Simulation summary

1. DyMo2SbO9 [C2/c]: DFT (r2SCAN) mean Bader charge (Dy) 2.34 e, mean Bader charge (Mo) 2.75 e, mean Bader charge (Sb) 2.02 e, mean Bader charge (O) -1.10 e
2. CaAs₂O₆ [P-31m, trigonal], (10-10)-oriented surface, top layer 2 O, then As, from the bulk band edges: hybrid DFT (HSE06) surface ionization energy 10.1 eV
3. Nb₄C₃Br₂ [P-3m1, trigonal], spin-orbit: if heavy: DFT (r2SCAN) logarithmic mean energy of the phonons that couple in r2SCAN, with any correction for spin-orbit coupling 24.0 meV, London penetration depth without defects in r2SCAN, with any correction for spin-orbit coupling 79 nm, coherence length without defects in r2SCAN, with any correction for spin-orbit coupling 66 nm, spread of the superconducting gap over the Fermi surface in r2SCAN, with any correction for spin-orbit coupling 44 %, product of λ and the phonons' mean square energy in r2SCAN, with any correction for spin-orbit coupling 729 meV²
4. Li2SrZrCl8 [P-1]: r2SCAN+rVV10 mean electron effective mass 3.40 electron masses
5. CoCuSn₄ [C2/c, monoclinic]: DFT (r2SCAN) nearest neighbours (Co–Sn) 2.57 Å, nearest neighbours (Cu–Sn) 2.61 Å
6. Ag₂PdCl₄ [Cmce, orthorhombic]: DFT (r2SCAN) (remark: elastically unstable) density 4.66 g/cm³
7. CrRh₅Pt₂ [I4/mmm, tetragonal]: DFT (r2SCAN) interband ε2 (0.5 eV) 165, interband ε2 (0.75 eV) 87, interband ε2 (1 eV) 64, interband ε2 (1.25 eV) 59, interband ε2 (1.5 eV) 45, interband ε2 (2 eV) 34
8. Ba₂Sn₂Bi [Cmmm, orthorhombic]: r2SCAN+rVV10 density 6.62 g/cm³, energy above competing phases 36 meV/atom, cohesive energy 3.63 eV/atom, states at Fermi level 0.32 per eV per atom